Computed values

orthorhombic Bi3GaO6(010) (Cmc21), terminated by 2 O over O, from the bulk band edges
functional: HSE06
E_vac − E_VBM: 6.73 eV